With DFT (r2SCAN), we obtain for AuIn (P63/mmc) a phonon-limited resistivity at 300 K along the most conductive direction (r2SCAN) of 10.39 micro-ohm cm, a resistivity anisotropy ρ_max/ρ_min (r2SCAN) of 1.37, a phonon contribution to the resistivity at 77 K (Ziman formula, r2SCAN meta-GGA) of 2.61 micro-ohm cm, a temperature coefficient of the phonon-limited resistivity at 300 K in r2SCAN of 0.339 % per K, a r2SCAN Drude scattering time τ at 300 K of 6.8 fs and a r2SCAN plasma frequency of 7.93 eV.

With DFT (r2SCAN), we obtain for ScTi3CN3 (Pm-3m) a phonon-limited resistivity at 300 K along the most conductive direction (r2SCAN) of 16.21 micro-ohm cm, a resistivity anisotropy ρ_max/ρ_min (r2SCAN) of 1, a phonon contribution to the resistivity at 77 K (Ziman formula, r2SCAN meta-GGA) of 0.82 micro-ohm cm, a phonon-limited TCR at 300 K of 0.48 % per K, a r2SCAN Drude scattering time τ at 300 K of 9.5 fs and a r2SCAN plasma frequency of 5.64 eV.